First-principles data

Within r²SCAN's bands fitted to HSE06's (with spin-orbit coupling), SnGe2Si in I-42d, No. 122 is found to have an energy gap E_g of the band structure used, at the HSE06+SOC level of 0.92 eV.